Simulation summary

Task: estimate the r²SCAN+rVV10 result for trigonal ZrTlNaCl₆ [P3̄1c].
Answer: average electron effective mass 1.80 mₑ

Task: estimate the vdW-DF-cx result for PbTiF6 [Fm-3m].
Answer: average electron effective mass 3.27 mₑ

Task: estimate the r²SCAN+rVV10 result for trigonal NpTlKCl₆ [P3̄1c].
Answer: average electron effective mass 28.00 mₑ

Task: estimate the DFT-r2SCAN result for brüggenite (Ca(IO₃)₂·H₂O).
Answer: average electron effective mass 4.10 mₑ

Task: estimate the DFT-PBEsol result for tetragonal TlLi₂SbO₄ [I4̄2m].
Answer: average electron effective mass 0.97 mₑ

Q: What does DFT (LDA) give for triclinic Al₂CdZnBr₈ [P1]?
A: The average electron effective mass is 0.52 mₑ.

Task: estimate the DFT-r2SCAN result for orthorhombic GaBiSrO₄ [Cmcm].
Answer: average electron effective mass 0.76 mₑ

Task: estimate the DFT-PBEsol result for Al2PSb [I-42d] (-1.6% uniaxial strain along [100]).
Answer: average electron effective mass 0.34 mₑ

Q: What does TASK give for 3R-Lu₂CCl₂ (at 3 gigapascals)?
A: The average electron effective mass is 0.52 mₑ.

Q: What does DFT-r2SCAN give for Sn2MgO3 [Pmn21] (-1% biaxial strain in the (001) plane)?
A: The average electron effective mass is 0.45 mₑ.

Task: estimate the r²SCAN+U result for monoclinic RbCr(C₂O₄)₂·2H₂O [C2/m].
Answer: average electron effective mass 11.00 mₑ

Q: What does DFT-r2SCAN give for Hf2ON2 [P1]?
A: The average electron effective mass is 0.75 mₑ.

Q: What does TASK give for tetragonal PbHgLi₂O₄ [I4̄2m]?
A: The average electron effective mass is 0.30 mₑ.

Q: What does r²SCAN+rVV10 give for Tl2YUSe4 [P2/m]?
A: The average electron effective mass is 0.65 mₑ.

Q: What does DFT-r2SCAN give for monoclinic BaCO₃ [C2/m]?
A: The average electron effective mass is 0.86 mₑ.

Q: What does DFT-r2SCAN give for CsTl2MgF5 [Immm]?
A: The average electron effective mass is 0.65 mₑ.

Q: What does r²SCAN+rVV10 give for AgSbH2Cl8 [C2/m]?
A: The average electron effective mass is 3.30 mₑ.

Q: What does r²SCAN+rVV10 give for monoclinic Zn₃PCl₃ [Pm]?
A: The average electron effective mass is 0.32 mₑ.

Q: What does r²SCAN+rVV10 give for monoclinic TaTlOBr₄ [C2]?
A: The average electron effective mass is 0.85 mₑ.

Q: What does DFT-r2SCAN give for orthorhombic ZrCaF₆ [Cmme]?
A: The average electron effective mass is 9.80 mₑ.

Task: estimate the HSE06 with spin-orbit coupling where it matters result for rhombohedral Ge₂TeI₂ [R3̄m] (carriers: both).
Answer: average electron effective mass 0.39 mₑ

Q: What does r²SCAN+rVV10 give for RaHAt [P4/nmm]?
A: The average electron effective mass is 0.45 mₑ.

Task: estimate the DFT-r2SCAN result for monoclinic PrCe₂Na₃S₆ [C2/m].
Answer: average electron effective mass 1.40 mₑ

Task: estimate the r²SCAN+rVV10 result for monoclinic C₁₅H₂₀N₂O [Cc].
Answer: average electron effective mass 5.40 mₑ

Task: estimate the DFT (LDA) result for monoclinic C₆H₄Br₂O₂Se [Pc] (at 2 gigapascals) (remark: doubtful).
Answer: average electron effective mass 1.01 mₑ

Q: What does DFT-r2SCAN give for monoclinic Hf₂SSe₃ [Pm]?
A: The average electron effective mass is 0.50 mₑ.

Task: estimate the DFT-r2SCAN result for cubic RhRbCs₂F₆ [Fm3̄m].
Answer: average electron effective mass 3.50 mₑ

Q: What does DFT-r2SCAN give for rhombohedral TiCr₃GaSe₈ [R3m]?
A: The average electron effective mass is 0.51 mₑ.

Task: estimate the r²SCAN+rVV10 result for RbCaAlS3 [Cmcm].
Answer: average electron effective mass 0.49 mₑ

Task: estimate the DFT-PBEsol result for tetragonal GaCo₂Nb₂Sb [I4̄2d] (remark: doubtful).
Answer: average electron effective mass 0.27 mₑ

Q: What does DFT-r2SCAN give for RbUNbO6 [Imma]?
A: The average electron effective mass is 26.00 mₑ.

Task: estimate the DFT-r2SCAN result for orthorhombic GaZnON [Pmc2₁].
Answer: average electron effective mass 0.18 mₑ